r²SCAN+rVV10 predicts that NaLi₂PuBi₂ (P-3m1) has a mean Bader basin volume V_Bader of Na of 9.7 Å^3, a mean Bader basin volume V_Bader of Li of 4.0 Å^3, a mean Bader basin volume V_Bader of Pu of 25.8 Å^3 and a mean Bader basin volume V_Bader of Bi of 52.4 Å^3. r2SCAN gives ScPd₈Sn₂ (Immm) a mean Bader basin volume V_Bader of Sc of 9.9 Å^3, a mean Bader basin volume V_Bader of Pd of 17.8 Å^3 and a mean Bader basin volume V_Bader of Sn of 16.1 Å^3. r2SCAN gives NbAg₄Zn₅ (P4/mmm) a mean Bader basin volume V_Bader of Nb of 16.6 Å^3, a mean Bader basin volume V_Bader of Ag of 17.5 Å^3 and a mean Bader basin volume V_Bader of Zn of 13.8 Å^3. r2SCAN gives ScMgTl2 (P4/mmm) a mean Bader basin volume V_Bader of Sc of 13.6 Å^3, a mean Bader basin volume V_Bader of Mg of 8.2 Å^3 and a mean Bader basin volume V_Bader of Tl of 34.7 Å^3. r2SCAN predicts that PaRuPt₂ (P4/mmm) has a mean Bader basin volume V_Bader of Pa of 16.8 Å^3, a mean Bader basin volume V_Bader of Ru of 15.8 Å^3 and a mean Bader basin volume V_Bader of Pt of 18.0 Å^3. r2SCAN gives RbZn₄As₃ (P4/mmm) a mean Bader basin volume V_Bader of Rb of 28.6 Å^3, a mean Bader basin volume V_Bader of Zn of 14.9 Å^3 and a mean Bader basin volume V_Bader of As of 30.3 Å^3. r²SCAN+rVV10 predicts that Nb₂NiTe₂Se₄ (C2/m) has a mean Bader basin volume V_Bader of Ni of 14.2 Å^3, a mean Bader basin volume V_Bader of Nb of 13.7 Å^3, a mean Bader basin volume V_Bader of Te of 32.5 Å^3 and a mean Bader basin volume V_Bader of Se of 27.5 Å^3. r²SCAN+rVV10 predicts that TaC₁₀N₂H₁₀Cl₄ (C2/m) has a mean Bader basin volume V_Bader of N of 12.4 Å^3, a mean Bader basin volume V_Bader of H of 6.0 Å^3, a mean Bader basin volume V_Bader of Ta of 11.6 Å^3, a mean Bader basin volume V_Bader of C of 10.5 Å^3 and a mean Bader basin volume V_Bader of Cl of 30.7 Å^3.